1. Pnma Ni2Si(100) on C2/m BiS2(10-1): r2SCAN+rVV10 with HSE06 band edges (remark: this method failed a lab check: a barrier's change between two metals on one substrate) p-SBH 0.87 eV
2. a-Sn0.9Si0.1O2/4H-SiC stack: r2SCAN with hybrid band edges (remark: a learned potential made the glass) hole tunneling barrier 2.313 eV
3. a-Zn0.9Mg0.1O/GaN stack: r2SCAN with hybrid band edges (remark: a learned potential made the glass) hole tunneling barrier 0.358 eV
4. Nb3Os/InGaAs2(110) stack: r2SCAN with HSE06 band edges (remark: this method failed its lab check) p-SBH 0.55 eV